DFT results

Task: estimate the r2SCAN+rVV10 with HSE06 band edges result for cubic BeTe(110) on a trigonal Si3N4(10-10) substrate.
Answer: valence band offset ΔEv (positive if lower in Si3N4) 3.25 eV and conduction band offset ΔEc (positive if lower in Si3N4) -0.51 eV

Task: estimate the r2SCAN+rVV10 result for Cr2K2Se6Ti [C2/m, No. 12].
Answer: conduction-band effective mass 2.20 m_e

Q: What does r²SCAN give for Hf2Se3 [P21/m, No. 11]?
A: The ρλ product along the least favorable axis is 346 ×10⁻¹⁶ Ω m².

Task: estimate the r2SCAN+rVV10 result for La6C2N [C2/m] (remark: metallic, and in good metals electrons carry most of the heat).
Answer: B/G 3.27, longitudinal wave velocity 3.00 km s⁻¹, shear-wave speed cs 1.40 km s⁻¹, average speed of sound 1.57 km s⁻¹, Debye temperature θD 156 K and minimal lattice thermal conductivity (k_min) 0.36 W/(m K)

Q: What does r2SCAN+rVV10 give for monolayer GaS in contact with Sb(0001)?
A: The ideal work of separation (unrelaxed) is 0.201 J m⁻², the interlayer distance is 3.575 Å, the contact work function is 4.210 eV and the change in vacuum level upon adsorption of the 2D material is -0.079 eV.

Task: estimate the r2SCAN + SOC result for BiO2 [C2/c].
Answer: intrinsic Seebeck coefficient at 900 K -651 μV K⁻¹

Task: estimate the HSE result for O6Sn2Zr [P-31m, No. 162].
Answer: formation enthalpy -2.2 eV/atom

Q: What does r²SCAN give for LaSi3Ta [P63/mmc, No. 194]?
A: The shear elastic modulus is 82.8 GPa, the E is 204 GPa, the Poisson's ratio σ is 0.23, the density ρ is 6.92 g cm⁻³, the K is 126 GPa and the universal anisotropy is 0.02.